Calculated properties

[PBE] Ta2WSi6, slab model of the (001) surface, about 13 Å thick ({0001} on the underlying hexagonal axes), with V for the outermost Ta: vacuum work function = 4.3 eV
[r2SCAN, an upper bound] NaTiO(AsO4) [Pna21, no. 33]: stabilisation energy of the polar phase relative to the non-polar reference = 20.4 meV per atom, energy barrier for polarization reversal = 20.4 meV per atom
[r²SCAN] PbMgSe2 [P3m1, no. 156]: high-frequency dielectric constant = 6.96
[PBEsol] rock-salt rubidium fluoride: computed bandgap = 5.6 eV [experiment: band gap 10.3 eV (NaCl structure)]